First-principles data

DFT-r2SCAN predicts that a (321) slab of Zn16S15 (space group I-43m) has a surface energy σ of 0.69 J/m2.

DFT-r2SCAN gives Bi2Pd9Mg (space group P4/mmm) a shear modulus G of 50.1 GPa, a Young's modulus of 135 GPa, a Poisson coefficient of 0.34, a theoretical density of 11.7 g/cm³, a bulk modulus −V(∂P/∂V) of 144 GPa and a Ranganathan–Ostoja-Starzewski anisotropy index of 0.31.

DD-RSH-CAM with spin-orbit coupling gives BeSnP2O8 (space group C2) a theoretical E_gap of 7.31 eV.

DFT-r2SCAN predicts that Ni2Pt (space group C2/m) has a net magnetic moment μ of 0.65 Bohr magnetons per atom.

LAK predicts that Al4ScN5 (space group Immm) ((001) plane strained biaxially by -2.4%) has an effective mass of electrons of 0.54 m_e.

DFT-HSE06 gives SnK2F6 (space group P42/mnm) a theoretical min. direct gap of 7.85 eV, a theoretical electronic band gap Eg with SOC included of 7.85 eV and a theoretical Eg^dir (with SOC) of 7.85 eV.

DFT-r2SCAN predicts that Sn2In2La5 (space group Cmce) has a total DOS at the Fermi energy calculated with SOC of 0.90 per eV per atom.

DFT-r2SCAN predicts that InMgZr2 (space group I4/mmm) has a mean atomic volume of 21.8 A^3/atom.